Calculated properties

NiAs-type MnSb [No. 194] by r2SCAN => colour CIELAB (L*) 77, colour CIELAB (a*) -1, colour CIELAB (b*) 4, colour CIELAB (C*) 5
AsIr₂La₂O₂P [No. 99] by r2SCAN => field gradient Vzz (O) 1.20 ×10²¹ V/m², field gradient's asymmetry (O) 0.04, quadrupole coupling size (O) 0.746 MHz, highest NQR line (O) 0.224 MHz